Calculated properties

Within DFT (r2SCAN), Ba₃LaPa₂N₆ [C2/m] is found to have a cell volume V (24 atoms) of 454.1 Å³. Within DFT (PBEsol), Ba₂Cu₃S₅ [Cmmm] is found to have a cell volume V of 460.5 Å³ and a number of formula units Z of 2. V₅Se₈ [C2/m] was studied in DFT (r2SCAN), where its cell volume V (Z = 2) equals 526.8 Å³. CoPd3 [Pm-3m] was studied in DFT (PBEsol), where its cell volume V equals 54.92 Å³, its number of formula units Z equals 1 and its volume per atom equals 13.73 Å³. Within DFT (r2SCAN), Zr2Ge [I4/mcm] is found to have a cell volume V (Z = 4) of 240.4 Å³. Sn₅S₃Se₇ [Cm] was studied in PBE+D3(BJ), where its cell volume V equals 742.2 Å³ and its number of formula units Z equals 2. Within DFT (PBEsol), Pt3Au2Cu4 [C2/m] is found to have a cell volume V (Z = 2) of 250.5 Å³. Ti4RhCu [Cmmm] was studied in WC, where its cell volume V equals 179.6 Å³, its number of formula units Z equals 2 and its volume per atom equals 14.97 Å³.